First-principles data

According to r2SCAN meta-GGA, Zr3Co (I-42m) has a cell volume V (Z = 8) of 625.3 Å³.
At the optPBE-vdW level, Mg4Ta2Pd3Pt3 (P4/mmm) shows a cell volume V of 194.5 Å³ and a number of atoms in the cell of 12.
At the rev-vdW-DF2 level, Zr3RuAl3Sn2 (P-62m) shows a cell volume V of 174.7 Å³, a number of formula units Z of 1 and a volume per atom of 19.41 Å³.
According to vdW-DF-cx, Cs2BaF4 (I4/mmm, tetragonal) has a cell volume V (14 atoms) of 377.4 Å³.
According to DFT (PBEsol), Ba2ZnN2 (I4/mmm) has a cell volume V (10 atoms) of 219.1 Å³.
According to SOGGA, Sr2Mg2Ag4AlIn3 (Cm, monoclinic) has a cell volume V of 560.7 Å³, a number of formula units Z of 2 and a volume per atom of 23.36 Å³.
According to DFT-LDA, germanium-I has a cell volume V of 174.8 Å³ and a number of atoms in the cell of 8.
At the DFT (PBE) level, LaHg3 (P63/mmc) shows a cell volume V of 212.7 Å³ and a number of atoms in the cell of 8.
According to BLYP, Na2ZnSn2S6 (Fdd2, orthorhombic) has a cell volume V of 2510 Å³ and a number of formula units Z of 8.
According to r2SCAN meta-GGA, GaBO3 (R-3c) has a cell volume V (hexagonal axes) of 221.1 Å³, a number of atoms in the cell of 30 and a volume per atom of 7.370 Å³.
According to PET-OMat-S (machine-learned potential), Ba2ZrTiO6 (Fm-3m) has a cell volume V of 564.0 Å³ and a number of formula units Z of 4.
According to DFT (PBE), HfVN2 (P4/mmm, tetragonal) (remark: not the ground state) has a cell volume V of 42.25 Å³ and a number of formula units Z of 1.
According to SevenNet-0 (machine-learned potential), Nb8Cd (I4/mmm) has a cell volume V (Z = 2) of 337.7 Å³.
According to HSE06 hybrid DFT, Ca2(PF6)2ClF (P-1, triclinic) has a cell volume V of 509.4 Å³ and a number of atoms in the cell of 36.
According to PET-OMat-S (machine-learned potential), Sc3Ti3FeBi2 (P-62m, hexagonal) has a cell volume V of 186.7 Å³ and a number of formula units Z of 1.
At the DFT (PBE) level, Li8MgGe (P-4m2, tetragonal) shows a cell volume V of 367.4 Å³, a number of formula units Z of 2 and a volume per atom of 18.37 Å³.
At the r2SCAN meta-GGA level, CdIn2GeAs4 (I-42m) shows a cell volume V of 430.3 Å³ and a number of formula units Z of 2.
According to DFT (PBEsol), Ba6MgZn2In3 (Immm, orthorhombic) has a cell volume V (Z = 2) of 843.5 Å³.
At the MACE-MPA-0 (machine-learned potential) level, zirconium monocarbide (P63mc, hexagonal) shows a cell volume V of 122.6 Å³, a number of atoms in the cell of 8 and a volume per atom of 15.33 Å³.
At the r2SCAN meta-GGA level, Sr6YGa(BO3)6 (R-3, rhombohedral) shows a cell volume V (hexagonal axes) of 1175 Å³ and a number of formula units Z of 3.
At the HSE06+D3 level, Tl2O2ClBr (Pmm2) shows a cell volume V of 134.1 Å³ and a number of formula units Z of 1.
At the r²SCAN0 level, BaTm2CuO5 (Pnma) shows a cell volume V of 466.6 Å³ and a number of atoms in the cell of 36.
According to GFN1-xTB (tight binding), W2MoReS8 (P-6m2, hexagonal) (remark: doubtful: it relaxed to a cell whose proportions differ from the given one's by over 8%) has a cell volume V of 207.3 Å³ and a number of atoms in the cell of 12.
At the HSE06 hybrid DFT level, TaNb2Cu6In3 (Cmmm, orthorhombic) shows a cell volume V (Z = 2) of 378.1 Å³.